Computed values

revTPSS gives ScRhPt2 (P4/mmm) a unit-cell volume (4 atoms) of 60.82 Å³ and a volume per atom of 15.21 Å³.
DFT (PBE) predicts that C1b MnNiSb has a volume of the conventional unit cell of 205.6 Å³, a number of atoms in the cell of 12 and a volume per atom of 17.13 Å³.
HSE06 hybrid DFT gives monoclinic ordered Mg<sub>0.25</sub>Cd<sub>0.25</sub>Hg<sub>0.25</sub>Zn<sub>0.25</sub>Te (Pm) a unit cell volume (8 atoms) of 266.2 Å³.
r2SCAN+rVV10 gives rhombohedral MgGe<sub>3</sub>Se<sub>6</sub> (R3) a conventional cell volume (hexagonal axes) of 715.2 Å³ and a number of atoms in the cell of 30.